Calculated properties

crystal & symmetry & functional & cell volume V (8 atoms) [Å³] \\
\hline
Ba2MnHgS4 & P4/mmm, no. 123 & PBE & 240.9 \\